First-principles data

Ag1 Mg1 Te4 Zn2 in Ama2, No. 40 was studied in r2SCAN, where its unit cell volume (32 atoms) equals 975.8 Å³.
Within r²SCAN+rVV10, B3 magnesium sulphide is found to have a volume of the unit cell of 180.1 Å³ and a number of formula units Z of 4.
Within HSE06, Au2 Cs1 K2 P2 Rb1 in Pm, No. 6 is found to have a cell volume V of 251.9 Å³ and a number of formula units Z of 1.
I6 Rh1 Tl1 Zn1 in P312, No. 149 was studied in r²SCAN+D3(BJ)-ATM+SOC, where its cell volume V equals 328.8 Å³ and its number of atoms in the cell equals 9.
Mo1 S1 Se1 in Pmmn, No. 59 was studied in MACE-MPA-0+D3(BJ) (machine-learned potential), where its volume of the conventional unit cell (Z = 4) equals 226.9 Å³ and its volume per atom equals 18.90 Å³.
Within r2SCAN, Ag1 In1 O1 in Cmme, No. 67 is found to have a conventional cell volume (Z = 4) of 229.7 Å³.
SrAgAs in I41md was studied in PBEsol, where its cell volume V (Z = 4) equals 296.0 Å³.
Within r2SCAN, Ga1 In3 in Cmcm, No. 63 is found to have a volume of the unit cell of 388.3 Å³, a number of formula units Z of 4 and a volume per atom of 24.27 Å³.
Al6 Sr2 Zn1 in C2/m, No. 12 was studied in r2SCAN, where its cell volume equals 389.0 Å³, its number of formula units Z equals 2 and its volume per atom equals 21.61 Å³.
Within PBE0+SOC, Ir1 Nb1 Pb1 in F-43m, No. 216 is found to have a volume of the unit cell (12 atoms) of 244.5 Å³.
Ge2 Ir3 Mn2 in Immm, No. 71 was studied in r2SCAN, where its cell volume (14 atoms) equals 200.3 Å³ and its volume per atom equals 14.31 Å³.
Co1 Cu3 in R-3m, No. 166 was studied in PET-OMat-S (machine-learned potential), where its conventional cell volume (hexagonal axes, Z = 3) equals 138.5 Å³.
Within PBEsol, Ir2 Ru1 Ti1 in P4/mmm, No. 123 is found to have a cell volume V of 55.97 Å³, a number of formula units Z of 1 and a volume per atom of 13.99 Å³.
monoclinic AlNbO4 in C2/m was studied in PBEsol, where its volume of the conventional unit cell equals 281.9 Å³, its number of atoms in the cell equals 24 and its volume per atom equals 11.75 Å³.
Within BLYP, La3 Pt2 in R-3, No. 148 is found to have a volume of the unit cell (hexagonal axes, 45 atoms) of 1331 Å³.
aluminum oxide (Al2O3) in C2/m, No. 12 was studied in PBEsol, where its unit cell volume equals 272.0 Å³ and its number of formula units Z equals 6.